First-principles data

tetragonal Al1 B2 W2 (P4/mbm, #127)
functional: DFT-r2SCAN
interband ε2 at 3 eV: 24
interband ε2 at 5 eV: 11

rhombohedral Pd4 Y3 (R-3, #148)
functional: DFT-r2SCAN
interband ε2 at 0.5 eV: 71
interband ε2 at 0.75 eV: 54
interband ε2 at 1 eV: 44
interband ε2 at 1.25 eV: 30
interband ε2 at 1.5 eV: 20
interband ε2 at 2 eV: 12

orthorhombic In4 La1 Pd2 Sr1 (Amm2, #38)
functional: DFT-r2SCAN
interband ε2 at 3 eV: 11
interband ε2 at 5 eV: 5.8

tetragonal Ni4 Pt5 (I4/mmm, #139)
functional: DFT-r2SCAN
interband ε2 at 0.5 eV: 167
interband ε2 at 0.75 eV: 95
interband ε2 at 1 eV: 60
interband ε2 at 1.25 eV: 44
interband ε2 at 1.5 eV: 33
interband ε2 at 2 eV: 21

Y7Ir2Se2 (Imm2)
functional: DFT-r2SCAN
interband ε2 at 0.5 eV: 44
interband ε2 at 0.75 eV: 35
interband ε2 at 1 eV: 31
interband ε2 at 1.25 eV: 26
interband ε2 at 1.5 eV: 18
interband ε2 at 2 eV: 12

tetragonal Cu2 In1 Zn1 (P4/mmm, #123)
functional: DFT-r2SCAN
interband ε2 at 3 eV: 11
interband ε2 at 5 eV: 6.3

LaCu5In7 (Imm2)
functional: DFT-r2SCAN
interband ε2 at 0.5 eV: 78
interband ε2 at 0.75 eV: 41
interband ε2 at 1 eV: 37
interband ε2 at 1.25 eV: 46
interband ε2 at 1.5 eV: 49
interband ε2 at 2 eV: 28

Ti2TaIr3 (Pmma)
functional: DFT-r2SCAN
interband ε2 at 3 eV: 23
interband ε2 at 5 eV: 14

Ag6Zn3Al2 (R-3m)
functional: DFT-r2SCAN
interband ε2 at 0.5 eV: 122
interband ε2 at 0.75 eV: 55
interband ε2 at 1 eV: 40
interband ε2 at 1.25 eV: 33
interband ε2 at 1.5 eV: 22
interband ε2 at 2 eV: 15

rhombohedral Al2 Fe5 (R-3m, #166)
functional: DFT-r2SCAN
interband ε2 at 0.5 eV: 31
interband ε2 at 0.75 eV: 25
interband ε2 at 1 eV: 21
interband ε2 at 1.25 eV: 20
interband ε2 at 1.5 eV: 16
interband ε2 at 2 eV: 16

TiPd2Zn (Fm-3m)
functional: DFT-r2SCAN
interband ε2 at 0.5 eV: 77
interband ε2 at 0.75 eV: 58
interband ε2 at 1 eV: 18
interband ε2 at 1.25 eV: 20
interband ε2 at 1.5 eV: 17
interband ε2 at 2 eV: 18

orthorhombic In5 La6 Mg1 (Cmmm, #65)
functional: DFT-r2SCAN
interband ε2 at 3 eV: 9.9
interband ε2 at 5 eV: 5.2

CuInGa (P4/nmm)
functional: DFT-r2SCAN
interband ε2 at 3 eV: 6.7
interband ε2 at 5 eV: 5.0

Hf2NbMn (P4/mmm)
functional: DFT-r2SCAN
interband ε2 at 3 eV: 13
interband ε2 at 5 eV: 11

La3InGe2 (Immm)
functional: DFT-r2SCAN
interband ε2 at 0.5 eV: 37
interband ε2 at 0.75 eV: 27
interband ε2 at 1 eV: 33
interband ε2 at 1.25 eV: 26
interband ε2 at 1.5 eV: 25
interband ε2 at 2 eV: 17

rhombohedral Au1 Mg4 Pd2 Pt1 (R-3m, #166)
functional: DFT-r2SCAN
interband ε2 at 0.5 eV: 97
interband ε2 at 0.75 eV: 34
interband ε2 at 1 eV: 12
interband ε2 at 1.25 eV: 6.3
interband ε2 at 1.5 eV: 4.6
interband ε2 at 2 eV: 6.6